Computed values

| Crystal | Space group | Theory | Result |
|---|---|---|---|
| Ag16CdGa8Al7Te32 | I-4 | r2SCAN+rVV10 | magnetic moment 0.00 μB/formula unit |
| NiTa2O6 | P-1 | HSE06 | total magnetic moment 2.00 μB per formula unit |